formula	symmetry	system	theory	remark	result
monoclinic Ti3MoB4	Pm	-	r2SCAN meta-GGA	28% if the elements aren't told apart	fraction of the Wulff shape covered by the predominant {hkl} family 21 %
rhombohedral V3Tc3MnRu	R3m	(10-17)-oriented surface	r2SCAN+rVV10	-	surface formation energy 3.41 J/m2